DFT results

monoclinic La7O7(O3)(O2)3 [Cm, #8] by DFT-r2SCAN → bulk modulus B0 91 GPa
hexagonal BaBe2(BO3)F3 [P63, #173] by r2SCAN+rVV10 → bulk modulus B0 75 GPa
tetragonal Ba2Ag2NiO2Se2 [I4/mmm, #139] by DFT-r2SCAN → bulk modulus B0 69 GPa
tetragonal TiCoIrAl [P4222, #93] by DFT-r2SCAN → bulk modulus B0 200 GPa
trigonal CoIrSb2 [P-3m1, #164] by DFT-r2SCAN → bulk modulus B0 120 GPa
monoclinic Y6PTe3S2 [C2/m, #12] by r2SCAN+rVV10 → bulk modulus B0 80 GPa
tetragonal Mn6IrCo [P4/mmm, #123] by MACE-MPA-0 (machine-learned potential) → bulk modulus B0 120 GPa
Sc7Fe2Te2 [Imm2] by DFT-r2SCAN → bulk modulus B0 70 GPa